Q: What does PET-OMat-S (machine-learned potential) give for cubic Ba₂UCuO₆ (Fm3̄m, #225)?
A: The unit cell volume (40 atoms) is 603.0 Å³ and the volume per atom is 15.07 Å³.

Task: estimate the HSE03 result for hexagonal BaRh (P6₃/mmc, #194).
Answer: unit cell volume (Z = 2) 120.5 Å³ and volume per atom 30.13 Å³